{"formula": "Ge2Pb2SSe3", "sg": "Cmmm", "xc": "PET-OMat-S (machine-learned potential)", "lowest zone-centre optic mode frequency (negative when imaginary) [cm⁻¹]": -162.1}
{"formula": "Ba2H6O6Pb", "sg": "R-3", "xc": "r2SCAN+rVV10", "ΔE_f [eV per atom]": -1.69}